First-principles data

With r2SCAN meta-GGA, we obtain for HfTi4Bi4(100) surface (I4/m, No. 87) (Bi-terminated, with Ti beneath) a work function of 4.04 eV. Calculations on Fm-3m GeTe(111) on P3121 Se(10-10) with r²SCAN+rVV10 yield a work of separation of 0.335 J/m², a shortest distance across of 2.97 Å and an interface dipole of 0.140 eV. With r2SCAN meta-GGA, we obtain for LaOsGeSi (P21/m, No. 11) a mean interband ε2 from 800 to 2500 nm of 19. Calculations on LaIrPtIn5 (Imm2, No. 44) with r2SCAN meta-GGA yield an electrons per atom (filled shells, Pt 5d) of 9.0, a band centre from the Fermi level (filled shells, Pt 5d) of -3.47 eV, an electrons per atom (filled shells, In 5s) of 1.0, a band centre from the Fermi level (filled shells, In 5s) of -6.03 eV, an electrons per atom (filled shells, In 5p) of 2.0 and a band centre from the Fermi level (filled shells, In 5p) of -3.56 eV. In experiments on CsBr (Pm-3m), the longitudinal speed of sound is 2.478 km/s (CsCl type, single crystal, 298 K, Hill average of single-crystal constants, ultrasonic pulse), the transverse speed of sound is 1.393 km/s (CsCl structure, polycrystal, derived from elastic constants and density, VRH average) and the Debye temperature is 149.5 K (CsCl structure, from elastic constants, near 0 K). With DFT (PBEsol), we obtain for CsCl-type CsBr a longitudinal speed of sound of 2.48 km/s, a transverse speed of sound of 1.43 km/s and a Debye temperature of 140 K. Calculations on Sr2PdIn (R3m) with r²SCAN+rVV10 yield a mean Bader charge (Sr) of 1.06 e, a mean Bader charge (Pd) of -1.40 e and a mean Bader charge (In) of -0.72 e. With r²SCAN+rVV10, we obtain for the Pd2Ge(10-10) [P-62m]/Pd2Si(10-10) [P-62m] interface, lattice match 2 a work of separation of 4.15 J/m², a shortest distance across of 2.40 Å and a contact potential of -0.0576 eV. With a thermal average over PBEsol's bands (fitted to HSE06's, with spin-orbit coupling), we obtain for Rb3Au3As2 (R-3m, No. 166) a holes' conductivity mass on HSE06's bands of 0.811 mₑ. With r²SCAN + SOC, we obtain for CB electrons in Cs3ZnH5 (I4/mcm, No. 140) a Seebeck coefficient at 600 K (doping 1e+18 per cm³) of -659 μV/K, a Seebeck coefficient at 600 K (doping 1e+19 per cm³) of -461 μV/K, a Seebeck coefficient at 600 K (doping 1e+20 per cm³) of -266 μV/K and a Seebeck coefficient at 600 K (doping 1e+21 per cm³) of -99 μV/K. With r²SCAN+rVV10, we obtain for the Ni3Sn4(20-1) [C2/m]/SnS(100) [Pnma] interface a shortest distance across of 2.59 Å and an interface dipole of 0.14 eV. Calculations on Y2Ni2Pt5Al (P4/mbm) with r2SCAN meta-GGA yield an electrons per atom (filled shells, Y 4d) of 2.1, a band centre from the Fermi level (filled shells, Y 4d) of -3.33 eV, an electrons per atom (filled shells, Ni 3d) of 8.9, a band centre from the Fermi level (filled shells, Ni 3d) of -1.68 eV, an electrons per atom (filled shells, Pt 5d) of 9.0 and a band centre from the Fermi level (filled shells, Pt 5d) of -3.55 eV. With r2SCAN meta-GGA, we obtain for carbon at the oxygen position adjacent to nitrogen at the oxygen position in monoclinic ZrO2 (remark: C_O–N_O(+7) may not be converged; a level of C_O–N_O may be missing) a transition level above valence band (+7/+5) of -0.41 eV.